First-principles data

1. Mo3V4 (R-3m, No. 166), neutral missing Mo atom (next to 8 V), 28-atom cell, V-rich: LDA (remark: doubtful: it includes the strain energy of another functional's geometry) defect formation enthalpy ΔH_f 3.7 eV
2. HfTi2O6 (P1), neutral O vacancy (site 1 of 6), 36-atom cell, from the pure elements: SevenNet-0 (machine-learned potential) defect formation enthalpy ΔH_f 4.6 eV
3. Cd3Hg3Se2Te4 (P1, No. 1), neutral missing Cd atom (site 2 of 3), 24-atom cell, from the pure elements: HSE06 (remark: doubtful: it includes the strain energy of another functional's geometry) defect formation enthalpy ΔH_f 2.6 eV
4. AgTe2Tl3 (P21/c, No. 14), neutral Te-on-Ag antisite, 24-atom cell, from the pure elements: HSE06 (remark: doubtful: it includes the strain energy of another functional's geometry) defect formation enthalpy ΔH_f 1.2 eV
5. Mo2Se8VW (Pmm2, No. 25), neutral W-on-Se antisite (next to 2 Mo and 1 V), 24-atom cell, from the pure elements: r2SCAN+rVV10 defect formation enthalpy ΔH_f 4.3 eV
6. CuS3SeSn2 (R-3m, No. 166), neutral C in an interstitial position, 28-atom cell, from the pure elements: HSE06 (remark: doubtful: it includes the strain energy of another functional's geometry) defect formation enthalpy ΔH_f 2.9 eV
7. Al2CuY (C2/m, No. 12), neutral missing Cu atom (site 1 of 2), 36-atom cell, from the pure elements: SOGGA (remark: doubtful: it includes the strain energy of another functional's geometry) defect formation enthalpy ΔH_f 1.9 eV
8. Al2Hf3InNiRh2 (Cm, No. 8), neutral missing Rh atom, 27-atom cell, from the pure elements: PBEsol defect formation enthalpy ΔH_f 3.0 eV
9. In4Ga2P3As3 (P-4m2), neutral In-on-As antisite (next to 4 Ga), 24-atom cell, from the pure elements: PBEsol (remark: doubtful) defect formation enthalpy ΔH_f 2.1 eV
10. BInIr3 (Pm-3m, No. 221), neutral missing In atom, 40-atom cell, from the pure elements: r2SCAN+rVV10 defect formation enthalpy ΔH_f 3.0 eV
11. LiTa3O8 (P21/c), neutral O vacancy, site 4e at 0.15 0.07 0.45, O-rich: r2SCAN defect formation enthalpy ΔH_f 6.1 eV
12. enargite-type Cu3PSe4, neutral missing Se atom, site 2a at 0 0.15 0.62, Se-rich: r2SCAN defect formation enthalpy ΔH_f 1.5 eV
13. β-Sr2SiO4 (P21/c), neutral O vacancy, site 4e at 0.29 0.0 0.57, O-rich: r2SCAN defect formation enthalpy ΔH_f 6.1 eV
14. As2Ba2Cd (Pnma, No. 62), neutral missing Cd atom, Cd-rich: r2SCAN defect formation enthalpy ΔH_f 2.0 eV
15. AlCo3Ga2 (P4/mmm, No. 123), neutral O in an interstitial position, 24-atom cell, from the pure elements: r2SCAN (remark: doubtful: it includes the strain energy of another functional's geometry) defect formation enthalpy ΔH_f 0.3 eV
16. Ag4InSc5 (P4/mmm, No. 123), neutral missing Ag atom (site 2 of 2), 40-atom cell, from the pure elements: r2SCAN defect formation enthalpy ΔH_f 1.5 eV